Within r²SCAN+U, copper vanadium oxide (Cu2V6O15) (P-1, no. 2) is found to have a theoretical whole band gap of the insulating spin of 1.05 eV.

cesium tin antimonide (CsSnSb) (P63mc, no. 186) was studied in DFT (PBEsol), where its formation energy equals -0.4 eV per atom.

Within r2SCAN meta-GGA, SmPdSi (Pnma) is found to have an elastic constant (C44) of 68.1 GPa, an elastic constant (C55) of 57.2 GPa and an elastic constant (C66) of 48.4 GPa.

mercury protactinium bromide (Hg2PaBr5) (I4/mmm, no. 139) was studied in r²SCAN+rVV10, where its states at the Fermi level per eV per atom of its element (Hg 5d) equals 0.008, its states at the Fermi level per eV per atom of its element (Pa 6d) equals 0.004, its states at the Fermi level per eV per atom of its element (Pa 5f) equals 4.42 and its states at the Fermi level per eV per atom of its element (Br 4p) equals 0.001.

Within HSE06 with spin–orbit coupling, CB electrons in Ba2ZnSbN (P21/m, no. 11) is found to have a Seebeck coefficient at 300 K (doping 1e+18 per cm³) of -579 μV/K, a Seebeck coefficient at 300 K (doping 1e+19 per cm³) of -381 μV/K, a Seebeck coefficient at 300 K (doping 1e+20 per cm³) of -187 μV/K and a Seebeck coefficient at 300 K (doping 1e+21 per cm³) of -47 μV/K.

Within r2SCAN meta-GGA, intermetallic SrLa2Sn2 (P4/mbm, no. 127) is found to have a resistivity times mean free path along worst axis of 53.7 ×10⁻¹⁶ Ω m².

Within r2SCAN meta-GGA, Ba2CaB2S6 (C2/m, no. 12) is found to have a bulk modulus of 42 GPa.

Within r2SCAN meta-GGA, intermetallic Sr3Ni2Ga3 (C2/m, no. 12) is found to have a mean Bader basin volume (Sr) of 20.9 Å³, a mean Bader basin volume (Ni) of 19.5 Å³ and a mean Bader basin volume (Ga) of 31.0 Å³.

Within r2SCAN meta-GGA, scandium silver carbide (Sc3AgC) (R-3c, no. 167) is found to have a mean Bader basin volume (Sc) of 12.0 Å³, a mean Bader basin volume (Ag) of 36.8 Å³ and a mean Bader basin volume (C) of 18.5 Å³.

CuSeF (C2/m, no. 12) was studied in r²SCAN+rVV10, where its mean Bader basin volume (Cu) equals 11.6 Å³, its mean Bader basin volume (Se) equals 23.2 Å³ and its mean Bader basin volume (F) equals 12.6 Å³.

the PbZrO3/Pb0.5Sr0.5HfO3 interface, coherently strained to (001)-oriented PbZrO3 was studied in a dielectric-dependent hybrid with spin–orbit coupling, where its hole barrier from the first layer into the second equals 0.068 eV, its theoretical first layer's gap equals 3.495 eV and its theoretical second layer's gap equals 4.355 eV.

hafnium zirconium carbide (HfZr2C3) (P-3m1, no. 164) was studied in r2SCAN meta-GGA, where its shear modulus equals 179 GPa and its Young's modulus equals 428 GPa.

Ba4N2ClI (R-3m) was studied in PET-OMat-S (machine-learned potential) (remark: without LO-TO splitting), where its highest zone-center phonon equals 365 cm⁻¹.

Within r²SCAN+rVV10, Al(OH)2Br·2H2O (C2/c, no. 15) is found to have a mean Bader charge (Al) of 2.61 e, a mean Bader charge (O) of -1.39 e, a mean Bader charge (H) of 0.61 e and a mean Bader charge (Br) of -0.71 e.

C14H18N4O2S2Si (C2) was studied in r²SCAN+rVV10, where its energy above hull equals 208 meV/atom, its cohesive energy equals 4.77 eV/atom and its density equals 1.45 g/cm³.

Within r²SCAN+rVV10 shifted to the HSE06 gap, potassium neodymium yttrium selenide (K3Nd2YSe6) (C2/m, no. 12) is found to have a refractive index at 589 nm (perpendicular to the ab plane) of 2.31, a refractive index at 589 nm (along b) of 2.49 and a refractive index at 589 nm (along a) of 2.49.

Within r2SCAN meta-GGA, Y3IrCu2Al3 (P-62m) is found to have a nearest neighbours (Ir–Al) of 2.62 Å, a nearest neighbours (Cu–Al) of 2.75 Å and a nearest neighbours (Y–Ir) of 2.91 Å.

Within r²SCAN+rVV10, Cs3Pb4Cl12 (Im-3) is found to have an absorption of a small sphere in water (400 to 700 nm) of 3.6 μm²/μm³ and an absorption of a small sphere in water (700 to 1350 nm) of 1.5 μm²/μm³.

barium yttrium iron oxide (Ba2YFe3O8) (P4/mmm, no. 123) (absolute temperature 300 K) was studied in r²SCAN+U, where its lattice thermal conductivity within one 100 nm grain (a) equals 4.1 W/(m K), its lattice thermal conductivity within one 100 nm grain (b) equals 4.1 W/(m K) and its lattice thermal conductivity within one 100 nm grain (c) equals 1.7 W/(m K).

rubidium strontium uranium telluride (Rb3Sr2UTe6) (C2/m, no. 12) was studied in HSE06 hybrid DFT, where its theoretical least direct gap equals 1.55 eV.

Within r2SCAN meta-GGA, Gd2CuO4 (I4/mmm) is found to have a density of 8.22 g/cm³, an energy above competing phases of 3 meV/atom and a cohesive energy of 6.20 eV/atom.

intermetallic TaPt7 (I4/mmm, no. 139) was studied in GFN1-xTB (tight binding), where its lowest optical phonon at the zone centre (negative if imaginary) equals 50.43 cm⁻¹.

Within r2SCAN meta-GGA, Ra4Ba2Hf5TiO18 (C2/m) is found to have a volume of 15 Å³ per atom.

Y6As2P3Se (C2/m, no. 12) was studied in r2SCAN meta-GGA, where its states at the Fermi level per eV per atom of its element (Y 4d) equals 0.26, its states at the Fermi level per eV per atom of its element (As 4s) equals 0.001, its states at the Fermi level per eV per atom of its element (As 4p) equals 0.058, its states at the Fermi level per eV per atom of its element (P 3p) equals 0.047 and its states at the Fermi level per eV per atom of its element (Se 4p) equals 0.041.